Task: estimate the DFT (r2SCAN) result for monoclinic PtIn(112̄) surface (C2/m, no. 12).
Answer: workfunction 4.34 eV

Q: What does DFT (r2SCAN) give for tetragonal NdAlGe(110) surface (I4₁md, no. 109)?
A: The workfunction is 3.82 eV.

Q: What does DFT (r2SCAN) give for the (101) surface of Ti3Te (I-4) (ending in Ti over Ti and Ti)?
A: The workfunction is 3.37 eV.

Q: What does DFT (r2SCAN) give for orthorhombic Hf₂Al₃(010) surface (Fdd2, no. 43) (outermost layer Al, subsurface Hf)?
A: The workfunction is 4.09 eV.